DFT results

DFT (r2SCAN) predicts that ScRh2In (space group P4/mmm) has an energy above hull of 13 meV/atom, a cohesive energy of 5.24 eV/atom, a states at Fermi level of 0.11 per eV per atom, an unenhanced Sommerfeld coefficient of 1.04 mJ/(mol K²) and a density of 9.31 g/cm³. DFT (r2SCAN) predicts that amorphous Zr74B17Si9 (remark: a learned potential made the glass) has a states at Fermi level of 0.84 per eV per atom and a bare Sommerfeld coefficient of 2.4 ×10⁻⁴ k_B/K per atom. PET-OMAD-S (machine-learned potential) predicts that Ru3Pt (space group Pm-3m) has a mean linear thermal expansion coefficient at 300 K of 7.721 10⁻⁶/K, a mean Grüneisen parameter at 300 K of 2.507, a heat capacity at constant pressure at 300 K of 96.04 J/(mol K) and an entropy at 298.15 K of 126.20 J/(mol K). a learned potential, harmonic, on a structure that the potential relaxed and DFT didn't gives tetragonal AgZnGaSe<sub>3</sub> (space group I-42d) a ratio of the lowest phonon gap's upper edge to its lower (1 if there is no gap) by a learned potential of 1.05, a zero-point energy by a learned potential of 27.8 meV per atom and a vibrational entropy at 298 K by a learned potential of 229.8 J/(mol K). r2SCAN+rVV10 gives monoclinic Ni<sub>3</sub>FeSe<sub>8</sub> (space group C2/m) an energy above hull of 33 meV/atom, a cohesive energy of 3.75 eV/atom, a states at Fermi level of 0.43 per eV per atom, an unenhanced Sommerfeld coefficient of 12.1 mJ/(mol K²) and a density of 6.50 g/cm³. DFT (r2SCAN) gives tetragonal MnPd<sub>9</sub>Bi<sub>2</sub> (space group P4/mmm) an energy above hull of 0.0 meV/atom, a cohesive energy of 4.01 eV/atom, a states at Fermi level of 0.23 per eV per atom, an unenhanced Sommerfeld coefficient of 6.5 mJ/(mol K²), a density of 12.05 g/cm³ and a formation energy with spin-orbit coupling of -0.250 eV/atom. PBEsol+DMFT gives monoclinic PtNb<sub>2</sub>S<sub>4</sub>Se<sub>2</sub> (space group C2/m) an electronic heat capacity coefficient γ of 3.465 mJ/(mol K²). DFT (r2SCAN) predicts that tetragonal La<sub>2</sub>ScPt<sub>2</sub> (space group P4/mbm) has an energy above hull of 84 meV/atom, a cohesive energy of 5.67 eV/atom, a states at Fermi level of 1.08 per eV per atom, an unenhanced Sommerfeld coefficient of 12.75 mJ/(mol K²), a density of 9.50 g/cm³ and a formation energy with spin-orbit coupling of -0.997 eV/atom. DFT (r2SCAN) predicts that orthorhombic Mn<sub>2</sub>CoSn (space group Imm2) has a cohesive energy of 3.64 eV/atom, a states at Fermi level of 0.56 per eV per atom, an unenhanced Sommerfeld coefficient of 5.32 mJ/(mol K²), a density of 7.91 g/cm³ and a formation energy with spin-orbit coupling of -0.027 eV/atom. r2SCAN+rVV10 predicts that Y6Sb3As2Se (space group C2/m) has an energy above hull of 24 meV/atom, a cohesive energy of 5.27 eV/atom, a states at Fermi level of 0.18 per eV per atom, an unenhanced Sommerfeld coefficient of 5.0 mJ/(mol K²), a density of 5.82 g/cm³ and a formation energy with spin-orbit coupling of -1.666 eV/atom. PBEsol+DMFT gives tetragonal La<sub>2</sub>Pd<sub>2</sub>PNO<sub>2</sub> (space group P4mm) an electronic heat capacity coefficient γ of 4.520 mJ/(mol K²). DFT (r2SCAN) gives tetragonal Sc<sub>2</sub>ZrSnB (space group P4/mmm) an energy above hull of 76 meV/atom, a cohesive energy of 5.29 eV/atom, a states at Fermi level of 0.42 per eV per atom, an unenhanced Sommerfeld coefficient of 4.90 mJ/(mol K²), a density of 5.18 g/cm³ and a formation energy with spin-orbit coupling of -0.648 eV/atom. DFT (r2SCAN) gives tetragonal YMnCuGe<sub>2</sub> (space group I-4m2) an energy above hull of 16 meV/atom, a cohesive energy of 4.35 eV/atom, a states at Fermi level of 0.42 per eV per atom, an unenhanced Sommerfeld coefficient of 4.95 mJ/(mol K²) and a density of 6.71 g/cm³. DFT (r2SCAN) gives orthorhombic MgPd<sub>2</sub>Sb<sub>2</sub> (space group Pmmn) an energy above hull of 119 meV/atom, a cohesive energy of 3.45 eV/atom, a states at Fermi level of 0.50 per eV per atom, an unenhanced Sommerfeld coefficient of 5.90 mJ/(mol K²), a density of 7.81 g/cm³ and a formation energy with spin-orbit coupling of -0.447 eV/atom. DFT (r2SCAN) predicts that tetragonal HfTiNbRh (space group P4mm) has an energy above hull of 65 meV/atom, a cohesive energy of 6.17 eV/atom, a states at Fermi level of 1.05 per eV per atom, an unenhanced Sommerfeld coefficient of 9.92 mJ/(mol K²), a density of 10.17 g/cm³ and a formation energy with spin-orbit coupling of -0.440 eV/atom. DFT (r2SCAN) predicts that orthorhombic Hf<sub>2</sub>Co<sub>2</sub>Al (space group Cmmm) has an energy above hull of 153 meV/atom, a cohesive energy of 5.48 eV/atom, a states at Fermi level of 0.49 per eV per atom, an unenhanced Sommerfeld coefficient of 5.80 mJ/(mol K²), a density of 10.3 g/cm³ and a formation energy with spin-orbit coupling of -0.337 eV/atom.